## FePd2 [No. 62]
MACE-MPA-0 (machine-learned potential) results
unit-cell volume (Z = 4): 175.4 Å³
volume per atom: 14.61 Å³

## MnCo [No. 65]
MEAM (force field) results
remark: not the ground state
conventional cell volume (Z = 6): 137.3 Å³
volume per atom: 11.44 Å³

## YSc3Tc8 [No. 156]
DFT-r2SCAN results
cell volume V (12 atoms): 206.0 Å³

## Hf2NbMoN4 [No. 187]
DFT-PBEsol results
unit cell volume: 85.55 Å³
number of atoms in the cell: 8

## HfCrPt4 [No. 47]
DFT-PBEsol results
remark: not the ground state
unit cell volume (6 atoms): 91.75 Å³

## Pb3Se2Te [I4/mmm]
DFT-PBE results
volume of the conventional unit cell (12 atoms): 381.2 Å³

## BaSrCu2Si2 [P-3m1]
HISS results
unit cell volume (6 atoms): 145.5 Å³
volume per atom: 24.25 Å³

## Cs3Mn2Cl8 [No. 166]
r2SCAN+U+rVV10 results
unit cell volume (hexagonal axes, Z = 3): 1249 Å³

## TaWMo2N4 [No. 156]
PET-OMat-S (machine-learned potential) results
cell volume (8 atoms): 82.90 Å³

## Ge5Si7C4 [No. 6]
DFT-r2SCAN results
unit cell volume (16 atoms): 249.1 Å³

## Si3CGe2 [No. 156]
PET-OMat-S (machine-learned potential) results
volume of the conventional unit cell: 106.4 Å³
number of atoms in the cell: 6

## Ba2N2Cl [No. 15]
DFT-r2SCAN results
volume of the conventional unit cell (20 atoms): 473.1 Å³

## Ti3Co2PtGeSi2 [No. 38]
DFT-PBE results
volume of the unit cell: 251.7 Å³
number of formula units Z: 2

## Rb5NaH6 [No. 189]
DFT (LDA) results
volume of the conventional unit cell (12 atoms): 258.3 Å³

## lithium digermanate (Li2Ge2O5) [No. 37]
DFT-HSE06 results
volume of the unit cell (36 atoms): 454.7 Å³

## Pt3Zn [No. 139]
DFT-HSE06 results
unit cell volume (8 atoms): 118.9 Å³

## Li2TlAsS4 [I-42m]
DFT-r2SCAN results
volume of the unit cell: 363.2 Å³
number of formula units Z: 2
volume per atom: 22.70 Å³

## TaV5 [No. 164]
DFT-r2SCAN results
unit cell volume (6 atoms): 84.62 Å³

## orthorhombic LaFeO3 [Pnma]
DFT-r2SCAN results
unit cell volume: 243.6 Å³
number of atoms in the cell: 20

## β-zinc pyrophosphate [No. 12]
MACE-MPA-0 (machine-learned potential) results
unit-cell volume (22 atoms): 246.8 Å³
volume per atom: 11.22 Å³

## NbRu2Al [No. 123]
SevenNet-l3i5 (machine-learned potential) results
volume of the unit cell (Z = 1): 59.10 Å³

## CuNiP [No. 129]
DFT-r2SCAN results
unit cell volume (6 atoms): 72.12 Å³

## HfZrV6Ge4 [No. 38]
PET-OMat-S (machine-learned potential) results
unit cell volume: 373.6 Å³
number of formula units Z: 2

## LaCo [No. 166]
DFT-HSE06 results
cell volume V (hexagonal axes, Z = 6): 303.1 Å³

## Fe4Co5Pt [No. 65]
PET-OMat-S (machine-learned potential) results
unit cell volume: 239.9 Å³
number of atoms in the cell: 20

## α-cobalt [No. 194]
revPBE results
unit cell volume (2 atoms): 22.19 Å³

## Mg2Cd2SeS3 [No. 1]
DFT-PBEsol results
unit cell volume: 187.4 Å³
number of formula units Z: 1

## Na2CsScF6 [I4/m]
DFT-r2SCAN results
volume of the conventional unit cell (Z = 2): 369.4 Å³

## Mo3FeB3 [No. 63]
DFT-r2SCAN results
volume of the unit cell: 289.2 Å³
number of atoms in the cell: 28

## La3Pd4Zn4 [No. 71]
DFT-r2SCAN results
volume of the unit cell: 451.0 Å³
number of formula units Z: 2

## Cu2InGaO4 [No. 164]
DFT-PBEsol results
volume of the unit cell: 97.61 Å³
number of formula units Z: 1

## BaPt [No. 225]
DFT-PBE results
conventional cell volume: 265.6 Å³
number of formula units Z: 4